formula & space group & system & method & remark & result \\
\hline
Cu2HgSiS2TeSe & P1 & -3% biaxial strain in the (001) plane & r²SCANh & - & calculated band gap 1.26 eV \\
cubic Laves phase CaIr₂ & - & (111) surface plane & DFT (r2SCAN) & on (111), next to Ca and Ir & energy of N2's fragments side by side in r2SCAN -1.01 eV \\
amorphous HfO₂ & - & point defect Tl_Hf & hybrid DFT (HSE06) & this method failed its lab check; a learned potential made the glass; the carrier often lies away from the defect & standard deviation over sites of the transition level above valence band (0/-1) 0.35 eV \\
Fr2CuAmCl6 & Fm-3m & - & r²SCAN+rVV10 & - & magnetisation 0.24 T; spin polarisation at Fermi level 100 % \\
Ba₂Ni₂Au & Immm & - & DFT (r2SCAN) & - & elastic constant (C11) 94.0 GPa; elastic constant (C12) 30.0 GPa; elastic constant (C13) 29.5 GPa; elastic constant (C22) 20.8 GPa; elastic constant (C23) 20.9 GPa; elastic constant (C33) 70.9 GPa \\
Ba₂Ag₇In₁₂ & P6̄ & - & DFT (r2SCAN) & - & electrons per atom (filled shells, In 5p) 2.2; band centre from the Fermi level (filled shells, In 5p) -3.03 eV \\
Cu2Ag & C2/m & - & vdW-DF2 & doubtful: it includes the strain energy of another functional's geometry & energy of formation 0.16 eV/atom \\
Ir₈In & I4/mmm & (110) surface plane, thickness t = 11.6 Å & DFT-LDA & doubtful: it includes the strain energy of another functional's geometry & surface energy 3.79 J/m2 \\